Simulation summary

With r2SCAN+rVV10 shifted to the HSE06 gap, we obtain for PS3F (Pc) a refractive index at 589 nm (nearly perpendicular to the ab plane) of 2.12, a refractive index at 589 nm (along b) of 2.20 and a refractive index at 589 nm (at 9° from a) of 2.20. With r2SCAN meta-GGA, we obtain for cubic Au1 In1 Pd1 Sc1 (F4̄3m, no. 216) a shear modulus of 32.5 GPa, a Young's modulus of 89.6 GPa, a Poisson ratio of 0.38, a density of 10.5 g/cm³, a hydrostatic bulk modulus of 125 GPa and a universal anisotropy index of 3.2. Calculations on tetragonal Ba2 La2 O1 Sb2 (I4/mmm, no. 139) with r2SCAN+rVV10 yield a permittivity at 633 nm (ε1) of 8.0 and a permittivity at 633 nm (ε2) of 4.4. Calculations on holes in rhombohedral Bi2 Ge1 Te4 (R3̄m, no. 166) with HSE06+SOC yield a Seebeck coefficient at 900 K (doping 1e+18 per cm³) of 64 μV/K, a Seebeck coefficient at 900 K (doping 1e+19 per cm³) of 112 μV/K, a Seebeck coefficient at 900 K (doping 1e+20 per cm³) of 229 μV/K and a Seebeck coefficient at 900 K (doping 1e+21 per cm³) of 113 μV/K.